* CsVO(PO4) in P212121: r2SCAN+U and HSE06 longitudinal e_max 0.07 C/m², maximum longitudinal piezoelectric coefficient d_33* 1.9 pC/N, highest piezoelectric d constant for shear deformation 4.0 pC/N, magnitude of the piezoelectric charge constant under hydrostatic pressure 0.0 pC/N, max. longitudinal piezo voltage constant g 39.5 mV m/N, highest electromechanical coupling constant K² (thickness mode) 0.2 %